Simulation summary

With LDA, we obtain for Y2H2BrI3 (space group P-3m1, trigonal) (ordered P-3m1 structure with 5% unlike-atom pairs) (remark: doubtful: it includes the strain energy of another functional's geometry) an energy relative to the P3m1 order with 20% unlike pairs of -0.158 meV/atom.